| compound | symmetry | system | theory | remark | result |
|---|---|---|---|---|---|
| rhombohedral Hf2InC (hafnium indium carbide) | R3m | - | r2SCAN | - | states at Fermi level with spin-orbit coupling 0.22 per eV per atom |
| monoclinic Sr2AuZnN | P21/m | - | r2SCAN | - | energy of formation -0.65 eV per atom |
| FePtPdNi5 | P4/mmm | - | r2SCAN | - | lowest optical phonon at the zone centre (negative if imaginary) 112.6 cm⁻¹ |
| tetragonal Y2Pd2Pb | P4/mbm | - | r2SCAN | - | plasma frequency 4.27 eV; rms Fermi velocity 5.70 ×10⁵ m/s; resistivity times mean free path 16.7 ×10⁻¹⁶ Ω m²; lowest plasma frequency 3.63 eV; highest plasma frequency 5.31 eV; resistivity times mean free path along best axis 12.1 ×10⁻¹⁶ Ω m² |
| monoclinic hafnium dioxide | - | sulfur–tantalum complex (S_O–Ta_Hf) | HSE06 | S_O–Ta_Hf(+5) may not be converged; the host may rearrange around S_O–Ta_Hf(+5); a level of S_O–Ta_Hf may be missing | binding energy (positive if they attract) (S_O(+4) + Ta_Hf(+1) → S_O–Ta_Hf(+5)) -0.75 eV |
| orthorhombic SrAuZn | Imma | cell parameters taken from SrRhZn | HSE06 | - | theoretical band gap 0.00 eV |
| trigonal GdMg2MnH8 | P-3m1 | - | r2SCAN | - | quadrupole coupling size (Mg) 2.51 MHz; highest NQR line (Mg) 0.754 MHz; field gradient Vzz (Mn) 1.06 ×10²¹ V/m²; field gradient's asymmetry (Mn) 0.00; quadrupole coupling size (Mn) 8.44 MHz; highest NQR line (Mn) 2.53 MHz |
| Ni3Sn2As2 | R-3m | - | r2SCAN | - | states at the Fermi level 0.63 per eV per atom |
| monoclinic SnTa2Te5Se | Cm | - | HSE06 | - | theoretical band gap 0.00 eV |
| monoclinic ScVO2(SeO3)2 | P21/c | - | r2SCAN | - | quadrupole coupling size (V) 5.37 MHz; highest NQR line (V) 1.15 MHz |
| Pd2CuIn | I4/mmm | (213) surface | r2SCAN | - | surface energy 1.42 J/m² |
| Cd5S3Se2 | Imm2 | (100) surface, 8.4 Å film | HSE06 | - | theoretical band gap 2.47 eV |